DFT results

Calculations on VIrPd2 (Ama2, No. 40) with r²SCAN yield a hull distance of 86 meV per atom, a cohesive energy Ec of 5.28 eV/atom, a DOS(EF) of 0.89 per eV per atom, a bare Sommerfeld coefficient of 8.36 mJ/(mol K²), a D_calc of 13.36 g/cc and a SOC-corrected formation energy of -0.285 eV/atom.

Calculations on Ag3PdF7 (Cm, No. 8) with r²SCAN yield a molar heat capacity at constant volume at 50 K of 85 J/(mol K), a molar heat capacity at constant volume at 100 K of 151 J/(mol K), a molar heat capacity at constant volume at 200 K of 216 J/(mol K), a molar heat capacity at constant volume at 298 K of 242 J/(mol K), a molar heat capacity at constant volume at 600 K of 265 J/(mol K) and a molar heat capacity at constant volume at 1000 K of 271 J/(mol K).